First-principles data

## Bi2ScCrO6 (space group P21/c)
r2SCAN+U results
elastic tensor component C46: 1.5 GPa

## copper tin tungsten selenide Cu6SnWSe8 (space group F-43m)
r2SCAN with HSE06 band edges results
p-type pinning level above the valence band edge: -0.41 eV
n-type pinning energy below the conduction band minimum: -0.30 eV

## intermetallic LaInGa2 (space group P4/mmm)
r²SCAN results
PDOS(EF) of lanthanum 5d orbitals per eV per atom of La: 0.55
PDOS(EF) of lanthanum 4f orbitals per eV per atom of La: 0.12
PDOS(EF) of indium 5s orbitals per eV per atom of In: 0.071
PDOS(EF) of indium 5p orbitals per eV per atom of In: 0.28
PDOS(EF) of gallium 4s orbitals per eV per atom of Ga: 0.084
PDOS(EF) of gallium 4p orbitals per eV per atom of Ga: 0.32

## vanadium(III) metaphosphate (space group Cc)
r2SCAN+U results
electron effective mass along [001]: 11 m0
effective mass of electrons along the crystallographic b axis: 30 m0